r2SCAN+rVV10 run on ZnLi₄Br₆ (Cc, No. 9) finished: computed minimum direct energy gap = 4.74 eV